Compound; Symmetry; Functional; Result
Lu2InS; R-3m; r2SCAN; "cell volume V (hexagonal axes) 275.5 Å³; number of atoms in the cell 12; volume per atom 22.96 Å³"
Co8Mn4Si3Ge; Pm-3m; PBEsol; "cell volume V 174.0 Å³; number of formula units Z 1; volume per atom 10.88 Å³"
Zr2S; P63/mmc; LDA; "cell volume V (Z = 2) 116.0 Å³; volume per atom 19.34 Å³"
KCsAsF6; P3m1; MS-PBEl; "cell volume V 185.3 Å³; number of formula units Z 1"
CaRu2B6; Immm; r2SCAN; "cell volume V 178.4 Å³; number of atoms in the cell 18; volume per atom 9.910 Å³"
Al4P3Sb; Amm2; r2SCAN; "cell volume V 360.6 Å³; number of formula units Z 2; volume per atom 22.54 Å³"
HgTe; P42/mnm; PBEsol0; "cell volume V 284.6 Å³; number of formula units Z 4"
Al7Ga; R-3m; PET-MAD-S 1.6 (machine-learned potential); "cell volume V (hexagonal axes) 385.1 Å³; number of atoms in the cell 24"
GeO2; C2/c; MACE-MPA-0 (machine-learned potential); "cell volume V (24 atoms) 409.2 Å³; volume per atom 17.05 Å³"
FeVO4H2; Fdd2; HSE06; "cell volume V (Z = 8) 524.8 Å³; volume per atom 8.200 Å³"
RbLaS2; R-3m; WC; "cell volume V (hexagonal axes, Z = 3) 356.9 Å³; volume per atom 29.74 Å³"
MnK2Cl6; Fm-3m; PBEsol; cell volume V (Z = 4) 880.4 Å³